Calculated properties

According to r2SCAN+U, Sr2CrRhO6 [Cmc21] has a volumetric mass density of 5.76 g/cm^3 and a N(EF) of 0.533 per eV per atom.
According to r2SCAN+rVV10, silicon diphosphide [P-42m] has a volumetric mass density of 2.74 g/cm^3, a decomposition energy (negative if stable) of 135 meV per atom, a cohesive energy of the solid of 4.01 eV/atom and a N(EF) of 0.22 per eV per atom.
At the evGW0 from r2SCAN level, LiSbP2Se6 [R-3] shows a smallest direct gap from eigenvalue self-consistent GW0 of 2.47 eV.
According to r²SCAN, Th2Au2Zn [P4/mbm] has a volumetric mass density of 12.44 g/cm^3, a cohesive energy of the solid of 4.59 eV/atom and a N(EF) of 0.688 per eV per atom.
At the r²SCAN level, Pd5InSe [P4/mmm] shows a solar absorptance αs (flat surface) of 39 %, a localised surface plasmon Q factor (−ε1/ε2) for 633 nm light of 0.40, an optical reflectivity at a wavelength of 633 nm of 63 %, a luminous transmittance in daylight (10 nm film) of 24 %, a polarization contrast in reflectance at 633 nm of 0 points and a ⟨ε2^inter⟩ (λ = 800–2500 nm) of 38.9.
According to r²SCAN, Zr2SiAs3 [P-4m2] has a minimum optical phonon frequency at q = 0 of 75 cm^-1 and a highest zone-centre vibrational wavenumber excluding the longitudinal-optical (LO) shift of 289 cm^-1.
According to r2SCAN+rVV10, CsIr2As2 [I4/mmm] has a volumetric mass density of 9.41 g/cm^3, a decomposition energy (negative if stable) of -106 meV per atom, a cohesive energy of the solid of 4.97 eV/atom and a N(EF) of 0.25 per eV per atom.
According to r²SCAN, AcCuP [P63/mmc] has a formation energy of -1.02 eV/atom.
According to HSE, TlSeCN [Pbcm] has a computed smallest direct gap of 2.70 eV.
According to GGA-PBEsol, Al3GaP4 [P-43m] has a Voigt–Reuss–Hill shear modulus of 47.48 GPa, an E_Hill of 120.4 GPa, a maximum zone-centre phonon frequency ω_max of the modelled cell of 433.6 cm^-1, a mixing energy relative to GaP and AlP in the F-43m structure of 3.088 meV per atom, a νH of 0.268 and a HV (empirical estimate) of 7.169 GPa.
At the r²SCAN level, Hf2SnB2 [R-3m] shows a volume per atom of 14.7 Å^3/atom.
According to revPBE, V [Im-3m] has a N(E) within ~0.2 eV of EF of 1.711 states/eV per atom and an average Fermi velocity of 4.086 10⁵ m/s.